Within DFT-PBEsol, Fe4Co (space group Fmmm, no. 69) is found to have a total spin moment of 10.91 μB per formula unit.
RhSbSe (space group Pca21) was studied in r²SCAN+D4, where its total spin moment equals 0.00 μB per formula unit.
Within LAK, HfMoTi2O8 (space group Cmmm, no. 65) (remark: another spin order may be lower) is found to have a total spin moment of 2.00 μB per formula unit.
La6NbNi (space group Pmmn) was studied in DFT (r2SCAN) (remark: the magnetic order is undecided), where its total spin moment equals 0.39 μB per formula unit.
Within DFT-PBEsol, EuMgAl3 (space group I-4m2, no. 119) (remark: another spin order may be lower) is found to have a total spin moment of 6.95 μB per formula unit.
La6Pd13Zn4 (space group Im-3m) was studied in DFT (r2SCAN), where its total spin moment equals 0.00 μB per formula unit.
Within r²SCANh, Ba24RhSn7O40 (space group I-4, no. 82) (remark: the magnetic order is undecided) is found to have a total spin moment of 1.00 μB per formula unit.
Sr2ZrIrO6 (space group Fm-3m) was studied in DFT (r2SCAN), where its total spin moment equals 1.0 μB per formula unit.
Sb2SiS6 (space group C2/c, no. 15) was studied in DFT (r2SCAN), where its total spin moment equals 0.00 μB per formula unit.
Within r²SCAN+rVV10, Hg3In2Te5Br2 (space group Imm2, no. 44) is found to have a total spin moment of 0.00 μB per formula unit.
La2Si3O9 (space group P-1) was studied in DFT (r2SCAN), where its total spin moment equals 0.00 μB per formula unit.
Within DFT (r2SCAN), Ni14RuZn5N4 (space group P4/m, no. 83) is found to have a total spin moment of 0.00 μB per formula unit.
Within r²SCANh, Cu8In7SbSe8S8 (space group C2, no. 5) is found to have a total spin moment of 0.00 μB per formula unit.
Ni2PdTe2 (space group P2_1/m, no. 11) was studied in DFT (r2SCAN), where its total spin moment equals 0.00 μB per formula unit.
Within PBEsol+SOC, Ir4Co (space group R-3m) is found to have a total spin moment of 1.59 μB per formula unit.
ZnBeS2 (space group Pna2_1, no. 33) was studied in DFT (r2SCAN), where its total spin moment equals 0.00 μB per formula unit.
Within DFT (r2SCAN), BaGaH5 (space group P2_1, no. 4) is found to have a total spin moment of 0.00 μB per formula unit.
K2NiF4-type Sr2TiO4 was studied in r²SCAN+rVV10, where its total spin moment equals 0.00 μB per formula unit.
elpasolite Rb2NaCrF6 was studied in DFT (r2SCAN), where its total spin moment equals 3.0 μB per formula unit.
La4Sb2I3 (space group P-3m1, no. 164) was studied in r²SCAN+rVV10, where its total spin moment equals 0.00 μB per formula unit.
TiMnO3 (space group R3c, no. 161) was studied in DFT (r2SCAN), where its total spin moment equals 0.00 μB per formula unit.
Within r²SCAN+rVV10, Ti3Ru3AsP2 (space group P3, no. 143) is found to have a total spin moment of 0.00 μB per formula unit.
Within optB88-vdW, L12-ordered Mn3Ir is found to have a total spin moment of 1.42 μB per formula unit.
Within DFT (r2SCAN), PbTe3 (space group P4/mmm, no. 123) is found to have a total spin moment of 0.00 μB per formula unit.
Fe3AlNi2 (space group P3m1, no. 156) was studied in HISS (remark: another spin order may be lower), where its total spin moment equals 10.58 μB per formula unit.
C3H3S2I (space group P2_1/m, no. 11) was studied in r²SCAN+D4, where its total spin moment equals 0.00 μB per formula unit.
Within DFT (r2SCAN), Fe7Al2 (space group P-3m1, no. 164) is found to have a total spin moment of 17.19 μB per formula unit.
Co5Pt7 (space group Cm, no. 8) was studied in DFT (r2SCAN), where its total spin moment equals 12.59 μB per formula unit.
GaN (space group I432) was studied in DFT (r2SCAN), where its total spin moment equals 0.00 μB per formula unit.
Within DFT (r2SCAN), LaCoIrP2 (space group I-4m2, no. 119) is found to have a total spin moment of 0.00 μB per formula unit.
Within DFT (r2SCAN), MgGeO3 ilmenite is found to have a total spin moment of 0.00 μB per formula unit.
Within DFT (r2SCAN), Pd2NiGa (space group P4/mmm) (remark: another spin order may be lower) is found to have a total spin moment of 0.76 μB per formula unit.